DFT-r2SCAN gives CaPt2Si2 (calcium platinum silicide) in P4/nmm a mean Bader basin volume (Ca) of 12.8 Å³, a mean Bader basin volume (Pt) of 24.6 Å³ and a mean Bader basin volume (Si) of 12.4 Å³.
DFT-PBEsol predicts that Ti6ZnTe2 (titanium zinc telluride) in P-62m has a lowest optical phonon at the zone centre (negative if imaginary) of 91.45 cm⁻¹.
r2SCAN-L predicts that the Ca-Ag compound Ca2Ag in I4/mmm (remark: doubtful: it includes the strain energy of another functional's geometry) has a formation energy of -0.19 eV/atom.
DFT-r2SCAN gives In5Al3As8 (indium aluminum arsenide) in Cm a lowest optical phonon at the zone centre (negative if imaginary) of 40.31 cm⁻¹.
DFT-HSE06 predicts that the Ru-Pt-Ni-Al compound RuPt2NiAl4 in I4/mmm has a density of states within about 0.4 eV of the Fermi level of 0.247 states/eV per atom.
DFT-HSE06 gives a (100)-oriented surface of Co-Pt compound Co2Pt in C2/m (11.6 Å slab) a computed band gap of 0.00 eV.
DFT-r2SCAN predicts that Ti3NiRhIrGa3 in P-6 has a computed band gap of 0.00 eV.
DFT-r2SCAN predicts that the 193Ir nuclear gamma resonance (NGR) spectrum of Sc-Ir-Al compound Sc2Ir3Al in P63/mmc has an isomer shift against Ir metal (Ir) of 0.89 mm/s.